Simulation summary

[AFQMC on cohesion (against r²SCAN)] LiZnPS4 (I-4): auxiliary-field quantum Monte Carlo correction to the cohesive energy = 0.06 eV atom⁻¹